Simulation summary

HSE06 + SOC run on Y3Ag3SnS8 (R-3m, rhombohedral) finished: undoped electrical conductivity over relaxation time at 600 K = 0.00032 ×10¹⁸ per Ω m s, undoped electrical conductivity over relaxation time at 900 K = 0.017 ×10¹⁸ per Ω m s
HSE06 + SOC run on W2MoSe4S2 (P3m1, trigonal) finished: undoped electrical conductivity over relaxation time at 600 K = 0.0014 ×10¹⁸ per Ω m s, undoped electrical conductivity over relaxation time at 900 K = 0.034 ×10¹⁸ per Ω m s
r2SCAN + SOC run on AgSbTeO6 (P-31c, trigonal) (remark: The undoped crystal's own electrons and holes change the coefficient by 10 μV/K or more up to 10¹⁸ per cm³ at 600 K and up to 10²⁰ at 900 K, and the second set's often at heavier doping and lower temperature too. Those values, of which some even have their sign reversed, hang on the gap, and on giving electrons and holes the same relaxation time. r2SCAN usually makes a gap too narrow. HSE06 gives these bands a gap of 1.85 eV) finished: undoped conductivity σ along lattice vector a divided by scattering time τ at 600 K = 0.030 ×10¹⁸ per Ω m s, undoped conductivity σ along lattice vector a divided by scattering time τ at 900 K = 0.41 ×10¹⁸ per Ω m s, ratio of c-axis electrical conductivity to relaxation time at 600 K without doping = 0.023 ×10¹⁸ per Ω m s, ratio of c-axis electrical conductivity to relaxation time at 900 K without doping = 0.30 ×10¹⁸ per Ω m s
r2SCAN + SOC run on HfS3 (P21/m, monoclinic) finished: undoped electrical conductivity over relaxation time at 900 K = 0.0019 ×10¹⁸ per Ω m s
HSE06 + SOC run on CdZnTeSe (I212121, orthorhombic) finished: undoped conductivity σ along lattice vector a divided by scattering time τ at 900 K = 0.00056 ×10¹⁸ per Ω m s, intrinsic b-axis conductivity per unit relaxation time (σb/τ) at T = 900 K = 0.00057 ×10¹⁸ per Ω m s, ratio of c-axis electrical conductivity to relaxation time at 900 K without doping = 0.00058 ×10¹⁸ per Ω m s
r2SCAN + SOC run on chalcopyrite ZnSiP2 (I-42d) finished: undoped conductivity σ along lattice vector a divided by scattering time τ at 900 K = 0.00063 ×10¹⁸ per Ω m s, ratio of c-axis electrical conductivity to relaxation time at 900 K without doping = 0.00059 ×10¹⁸ per Ω m s
r2SCAN + SOC run on Mo3Al8 (C2/m) (remark: The undoped crystal's own electrons and holes change the coefficient by 10 μV/K or more up to 10²⁰ per cm³ at 300 K, up to 10²¹ at 600 K and up to 10²¹ at 900 K, and the second set's often at heavier doping and lower temperature too. Those values, of which some even have their sign reversed, hang on the overlap, and on giving electrons and holes the same relaxation time. HSE06 gives these bands a gap of 0.18 eV) finished: electrical conductivity divided by relaxation time (undoped, third-best conducting axis, 300 K) = 3.1 ×10¹⁸ per Ω m s, electrical conductivity divided by relaxation time (undoped, third-best conducting axis, 600 K) = 5.0 ×10¹⁸ per Ω m s, electrical conductivity divided by relaxation time (undoped, third-best conducting axis, 900 K) = 7.6 ×10¹⁸ per Ω m s
r2SCAN + SOC run on Ca2MgBi2 (Cmc21) (remark: The undoped crystal's own electrons and holes change the coefficient by 10 μV/K or more up to 10¹⁸ per cm³ at 300 K, up to 10¹⁹ at 600 K and up to 10¹⁹ at 900 K, and the second set's often at heavier doping and lower temperature too. Those values, of which some even have their sign reversed, hang on the gap, and on giving electrons and holes the same relaxation time. r2SCAN usually makes a gap too narrow. HSE06 gives these bands a gap of 0.20 eV) finished: ratio of c-axis electrical conductivity to relaxation time at 300 K without doping = 0.075 ×10¹⁸ per Ω m s, ratio of c-axis electrical conductivity to relaxation time at 600 K without doping = 0.66 ×10¹⁸ per Ω m s, ratio of c-axis electrical conductivity to relaxation time at 900 K without doping = 1.6 ×10¹⁸ per Ω m s
r2SCAN + SOC run on SrCaGaGeN (P21/m, monoclinic) (remark: The undoped crystal's own electrons and holes change the coefficient by 10 μV/K or more up to 10¹⁸ per cm³ at 300 K, up to 10¹⁹ at 600 K and up to 10²⁰ at 900 K, and the second set's often at heavier doping and lower temperature too. Those values hang on the gap, and on giving electrons and holes the same relaxation time. r2SCAN usually makes a gap too narrow. HSE06 gives these bands a gap of 0.49 eV) finished: electrical conductivity divided by relaxation time (undoped, third-best conducting axis, 300 K) = 0.018 ×10¹⁸ per Ω m s, electrical conductivity divided by relaxation time (undoped, third-best conducting axis, 600 K) = 0.29 ×10¹⁸ per Ω m s, electrical conductivity divided by relaxation time (undoped, third-best conducting axis, 900 K) = 0.86 ×10¹⁸ per Ω m s
DFT-HSE06 run on hexagonal DyH3 finished: undoped conductivity σ along lattice vector a divided by scattering time τ at 300 K = 0.011 ×10¹⁸ per Ω m s, undoped conductivity σ along lattice vector a divided by scattering time τ at 600 K = 0.27 ×10¹⁸ per Ω m s, undoped conductivity σ along lattice vector a divided by scattering time τ at 900 K = 0.97 ×10¹⁸ per Ω m s, ratio of c-axis electrical conductivity to relaxation time at 300 K without doping = 0.012 ×10¹⁸ per Ω m s, ratio of c-axis electrical conductivity to relaxation time at 600 K without doping = 0.27 ×10¹⁸ per Ω m s, ratio of c-axis electrical conductivity to relaxation time at 900 K without doping = 0.98 ×10¹⁸ per Ω m s
HSE06 + SOC run on Sc2Te3 (P-31c) finished: undoped conductivity σ along lattice vector a divided by scattering time τ at 300 K = 0.00010 ×10¹⁸ per Ω m s, undoped conductivity σ along lattice vector a divided by scattering time τ at 600 K = 0.056 ×10¹⁸ per Ω m s, undoped conductivity σ along lattice vector a divided by scattering time τ at 900 K = 0.54 ×10¹⁸ per Ω m s, ratio of c-axis electrical conductivity to relaxation time at 600 K without doping = 0.038 ×10¹⁸ per Ω m s, ratio of c-axis electrical conductivity to relaxation time at 900 K without doping = 0.39 ×10¹⁸ per Ω m s
r2SCAN + SOC run on YCuOSe (P4/nmm, tetragonal) finished: undoped conductivity σ along lattice vector a divided by scattering time τ at 900 K = 0.00018 ×10¹⁸ per Ω m s, ratio of c-axis electrical conductivity to relaxation time at 900 K without doping = 7.8e-05 ×10¹⁸ per Ω m s